Sc3Pt (Pnma, orthorhombic) by r²SCAN -> cell volume V (16 atoms) 348.5 Å³
Ag3Cu (P63/mmc) by EAM (force field) -> conventional cell volume 126.4 Å³, number of atoms in the cell 8
Sr2HfZrO6 (P4/mmm, tetragonal) by SevenNet-0 (machine-learned potential) -> unit cell volume 145.0 Å³, number of formula units Z 1
HgZnTe2 (R3m, rhombohedral) by PBEsol -> volume of the conventional unit cell (hexagonal axes) 373.3 Å³, number of formula units Z 3
Mg2ZrIr (Fm-3m, cubic) by r²SCAN -> unit cell volume (16 atoms) 277.9 Å³
CaZrO3 (R-3) by LDA -> volume of the unit cell (hexagonal axes) 393.3 Å³, number of atoms in the cell 30
beryllium dihydroxide (C2, monoclinic) by r2SCAN+rVV10 -> cell volume V (Z = 2) 68.80 Å³
triiron silicide (P6_3/mmc, hexagonal) by PBEsol -> volume of the conventional unit cell (Z = 2) 84.76 Å³
CuMg14CdO16 (Pmmm, orthorhombic) by r2SCAN+U -> unit cell volume 307.2 Å³, number of formula units Z 1
ZnPd2In (Fm-3m, cubic) by r²SCAN -> unit cell volume (Z = 4) 253.1 Å³, volume per atom 15.82 Å³
rhombohedral gadolinium chromium borate by r²SCAN -> conventional cell volume (hexagonal axes) 584.4 Å³, number of formula units Z 3
Rb2Fe2SnSi5O16 (P1, triclinic) by r2SCAN+U -> conventional cell volume 411.1 Å³, number of formula units Z 1
Ba2LaCuZrO7 (I4mm, tetragonal) by r²SCAN -> conventional cell volume (Z = 2) 348.7 Å³
Cu2AuInS4 (I-42m) by r²SCAN -> unit-cell volume 325.9 Å³, number of atoms in the cell 16
Pb4SiGe5 (Cm, monoclinic) by r²SCAN -> cell volume V 583.1 Å³, number of formula units Z 2, volume per atom 29.16 Å³
Nb2Cu3Sb4 (P63/mmc) by r²SCAN -> unit cell volume (Z = 2) 369.5 Å³, volume per atom 20.53 Å³